{"formula": "Au₂ZnSiSe₄", "sg": "Pmn2₁, No. 31", "xc": "PET-OMat-S+D3(BJ) (machine-learned potential)", "conventional cell volume [Å³]": 374.2, "number of formula units Z": 2}
{"formula": "rubidium copper bromide Rb₂CuBr₇", "sg": "I4/mmm, No. 139", "xc": "r2SCAN+rVV10", "conventional cell volume (Z = 2) [Å³]": 654.6}
{"formula": "3R-InCuO₂", "xc": "WC", "conventional cell volume (hexagonal axes, Z = 3) [Å³]": 165.6}
{"formula": "ZrSi2S6", "sg": "C2/c", "xc": "r2SCAN+rVV10", "unit cell volume [Å³]": 1039, "number of formula units Z": 4}
{"formula": "Mg2CdSeS2", "sg": "P3m1", "xc": "r2SCAN+rVV10", "cell volume V [Å³]": 115.3, "number of atoms in the cell": 6}
{"formula": "La2GeCN4F2", "sg": "C2/m", "xc": "GGA-PBEsol", "unit cell volume [Å³]": 286.6, "number of atoms in the cell": 20}
{"formula": "hexagonal close-packed Y", "xc": "GGA-PBE", "unit cell volume (2 atoms) [Å³]": 65.63}
{"formula": "lithium yttrium sulfide LiYS₂", "sg": "R3̄m, No. 166", "xc": "r²SCAN", "volume of the unit cell (hexagonal axes) [Å³]": 245.1, "number of formula units Z": 3}